Simulation summary

Calculations on L12 TiNi₃ (Pm3̄m, No. 221) with MACE-MPA-0 (machine-learned potential) yield a softest optical mode frequency at q = 0 (negative if unstable) of 189.8 cm^-1.
With MACE-MPA-0 (machine-learned potential), we obtain for MoRu3Ni2 (Amm2) (+2% uniaxial strain along [100]) a volume per atom of 13.5 Å3/atom.
Calculations on holes in Lu2O2S (P-3m1) with HSE06 with spin–orbit coupling yield a maximum PF/τ at 300 K with a Seebeck coefficient of at least 100 μV/K in magnitude of 10 ×10¹⁰ W/(m K² s).
Calculations on La2Ru2Al (Immm) with r2SCAN yield an average QTAIM atomic volume of La of 22.4 Å^3, an average QTAIM atomic volume of Ru of 26.8 Å^3 and an average QTAIM atomic volume of Al of 11.3 Å^3.
Calculations on ScZrCoRu (F4̄3m, No. 216) with r2SCAN yield a shortest Sc–Co distance of 2.77 Å, a shortest Sc–Ru distance of 2.77 Å and a shortest Zr–Co distance of 2.77 Å.
With HSE06, we obtain for Ba2Pt2Sn (Immm) a theoretical energy band gap of 0.00 eV.
Calculations on a fluorine substitutional on oxygen (F_O) in scheelite-type CaMoO₄ with HSE06 (remark: further charges may be stable) yield a ZPL position for hole capture by a center of charge 0 of 3.46 eV, a relaxation energy for hole capture in charge state 0 of 1.12 eV, an average phonon energy ⟨ħω⟩ for hole trapping at a defect of charge 0 of 77 meV, a classical NMP hole-capture barrier (initial charge state 0) of 1.23 eV, a luminescence band maximum for radiative capture of a hole by the defect with charge 0 of 2.35 eV and a FWHM at 300 K of the luminescence from hole capture by a centre of charge 0 of 0.73 eV.
Calculations on CoNi₈Ir₂ (C2/m, No. 12) with r2SCAN yield an electron occupation of the 3d subshell per cobalt atom of 7.7, an occupied Co 3d band center relative to the Fermi level of -2.93 eV, an electron occupation of the 3d subshell per nickel atom of 8.8, an occupied Ni 3d band center relative to the Fermi level of -2.34 eV, an electron occupation of the 5d subshell per iridium atom of 8.0 and an occupied Ir 5d band center relative to the Fermi level of -3.70 eV.